We ran r2SCAN on Ag1 F4 Li1 (Pmna) and found that its cell volume V is 146.2 Å³ and its number of formula units Z is 2.